compound; space group; case; theory; remark; (+1/0) level relative to the valence band maximum [eV]; donor ionization energy (+1/0) [eV]
ScAl3C3; P63/mmc; N on C's site, site 2d at 1/3 2/3 0.75; HSE06; further charges may be stable; 0.74; 0.00